Computed values

Compound  Space group  Case  Method  Result
delafossite CoPtO2  -  +1.5% (10-10) biaxial strain  PET-OMat-S (machine-learned potential)  lowest optical phonon at the zone centre (negative if imaginary) 154.2 cm⁻¹
Rh5Mg  Cmmm  -  r²SCAN  lowest optical phonon at the zone centre (negative if imaginary) 132.5 cm⁻¹
RbKSe6At2  R3  -  PET-MAD-S 1.6 (machine-learned potential)  lowest optical phonon at the zone centre (negative if imaginary) 12.04 cm⁻¹
ZrCaP2O8  C2/m  -  MACE-MPA-0 (machine-learned potential)  lowest optical phonon at the zone centre (negative if imaginary) 67.36 cm⁻¹
AgScO2  P63/mmc  +0.5% (0001) biaxial strain  PBEsol  lowest optical phonon at the zone centre (negative if imaginary) 38.02 cm⁻¹; mean lattice thermal conductivity at 300 K 19.36 W/(m K); lattice thermal conductivity across the c axis at 300 K 15.82 W/(m K); lattice thermal conductivity along the c axis at 300 K 26.45 W/(m K); mean lattice thermal conductivity at 300 K with a single isotope of each element 19.44 W/(m K)
Al2La6O  Fm-3m  +1.5% [110] uniaxial strain, lateral dimensions fixed  r²SCAN  lowest optical phonon at the zone centre (negative if imaginary) 12.44 cm⁻¹
Y2InSbO7  Ama2  on the lattice of Y2InBiO7  r²SCAN  lowest optical phonon at the zone centre (negative if imaginary) 76.62 cm⁻¹; mean electronic relative permittivity 4.068; long-wavelength refractive index (mean over directions) 2.017
SiH3Br  Cmc21  -  r2SCAN+D3(BJ)  lowest optical phonon at the zone centre (negative if imaginary) 41.05 cm⁻¹